With r²SCAN+rVV10, we obtain for Ni3TlRbS4 [#160] a net magnetic moment of 0.00 μB per formula unit.
Calculations on PdNiF2 [R-3m] with HSE (remark: other calculations of this phase find no net moment) yield a net magnetic moment of 2.13 μB per formula unit.